Computed values

(112̄0) hexagonal SrTiSi₃O₉ surface (P6̄c2, No. 188), terminated by O over a half-occupied layer of Si₂O₆, Si and 2 O, from the bulk band edges / HSE06 / surface electron affinity (EA): 5.59 eV
(123) triclinic Na₄Ge₂Se₅ surface (P1̄, No. 2), terminated by 0.5 Se (out of Na₄Se₅) over Ge, Na₄Se₄.₅ (out of Na₄Se₅) and Ge, from the bulk band edges / HSE06 / surface electron affinity (EA): 3.45 eV